Pb₂Zn₃S₃Se₂ (#160) by PET-MAD-S 1.6 (machine-learned potential) -> volume of the conventional unit cell (hexagonal axes, 30 atoms) 774.7 Å³, volume per atom 25.82 Å³
YAlN2 (R-3m) by PET-MAD-S 1.6 (machine-learned potential) -> volume of the conventional unit cell (hexagonal axes) 274.0 Å³, number of atoms in the cell 24
Na₂SeO₄ (#63) by DFT-HSE06 -> volume of the conventional unit cell 393.1 Å³, number of formula units Z 4
CdMn₃Ti₂O₈ (#20) by r2SCAN+U -> volume of the conventional unit cell 674.2 Å³, number of formula units Z 4
Cs₂Cu₂In₂Te₅ (#82) by r2SCAN+rVV10 -> volume of the conventional unit cell (Z = 4) 1581 Å³
GaAl3N4 (Cm) by PET-OMAD-S (machine-learned potential) -> volume of the conventional unit cell 171.2 Å³, number of formula units Z 2
CaHBr₂ (#12) by r2SCAN+rVV10 -> volume of the conventional unit cell 424.0 Å³, number of atoms in the cell 16, volume per atom 26.50 Å³
NiPt12Zn3 (P4/mmm) by DFT-r2SCAN -> volume of the conventional unit cell 234.4 Å³, number of formula units Z 1